DFT results

Within DFT-r2SCAN, monoclinic SrPdIn [C2/m, No. 12] is found to have a mean Bader charge on strontium atoms of 1.36 e, a mean Bader charge on palladium atoms of -1.01 e and a mean Bader charge on indium atoms of -0.35 e.
orthorhombic BaEr2ZnO5 [Pnma, No. 62] was studied in DFT-r2SCAN, where its mean Bader charge on barium atoms equals 1.54 e, its mean Bader charge on erbium atoms equals 2.15 e, its mean Bader charge on zinc atoms equals 1.24 e and its mean Bader charge on oxygen atoms equals -1.42 e.
monoclinic FeSe2O5 [C2/c, No. 15] was studied in r2SCAN+U, where its mean Bader charge on iron atoms equals 1.56 e, its mean Bader charge on selenium atoms equals 2.08 e and its mean Bader charge on oxygen atoms equals -1.15 e.
orthorhombic Ge2SiS6 [Ibam, No. 72] was studied in DFT-r2SCAN, where its mean Bader charge on germanium atoms equals 1.42 e, its mean Bader charge on silicon atoms equals 2.68 e and its mean Bader charge on sulfur atoms equals -0.92 e.